Computed values

* kesterite Cu2ZnSnSe4 (space group I-4): DFT-r2SCAN heat capacity at constant volume (50 K) 74.4 J/(mol K), heat capacity at constant volume (100 K) 140.0 J/(mol K), heat capacity at constant volume (200 K) 180.8 J/(mol K), heat capacity at constant volume (298 K) 190.4 J/(mol K), heat capacity at constant volume (600 K) 197.6 J/(mol K), heat capacity at constant volume (1000 K) 198.4 J/(mol K)
* CoPtNiAl (space group R3m): PBEsol+DMFT coefficient of the T-linear term in the electronic heat capacity 24.712 mJ/(mol K²)
* Mg4VO5 (space group P-3m1): harmonic phonons (r2SCAN+U, with PBEsol+U's Born charges) ratio of upper to lower edge of the lowest phonon band gap (r2SCAN+U, 1 if no gap) 1, r2SCAN+U ZPE 72.6 meV/atom, vibrational entropy at 298 K (r2SCAN+U) 141 J/(mol K), harmonic isochoric heat capacity at 298 K from r2SCAN with a Hubbard U correction 185 J/(mol K)
* Na2MnInS4 (space group P2/m): DFT-r2SCAN distance to the convex hull 37 meV/atom, cohesive energy per atom 3.54 eV per atom, electronic density of states at the Fermi level N(E_F) 0.21 per eV per atom, bare electronic specific heat coefficient γ 3.92 mJ/(mol K²), ρ_calc 3.60 g/cm³
* Y2Ir2In3 (space group C2/m): DFT-r2SCAN distance to the convex hull 17 meV/atom, cohesive energy per atom 4.95 eV per atom, electronic density of states at the Fermi level N(E_F) 0.46 per eV per atom, bare electronic specific heat coefficient γ 7.49 mJ/(mol K²), ρ_calc 9.91 g/cm³, formation energy with SOC -0.704 eV per atom
* RuAl3 (space group C2/c): PBEsol+DMFT coefficient of the T-linear term in the electronic heat capacity 9.044 mJ/(mol K²)
* K2Ge(IO3)6 (space group R-3): DFT-r2SCAN heat capacity at constant volume (50 K) 127 J/(mol K), heat capacity at constant volume (100 K) 270 J/(mol K), heat capacity at constant volume (200 K) 435 J/(mol K), heat capacity at constant volume (298 K) 524 J/(mol K), heat capacity at constant volume (600 K) 624 J/(mol K), heat capacity at constant volume (1000 K) 653 J/(mol K)
* YRuRh2B (space group P4/mmm): DFT-r2SCAN distance to the convex hull 46 meV/atom, cohesive energy per atom 6.14 eV per atom, electronic density of states at the Fermi level N(E_F) 0.53 per eV per atom, bare electronic specific heat coefficient γ 6.25 mJ/(mol K²), ρ_calc 9.28 g/cm³